First-principles data

compound & symmetry & method & energy above hull [meV/atom] & cohesive energy [eV/atom] & density [g/cm³] \\
\hline
tetragonal Sc$_{2}$Ti$_{2}$O$_{5}$S$_{2}$ & I4/mmm & r²SCAN & 64 & 6.43 & 3.64 \\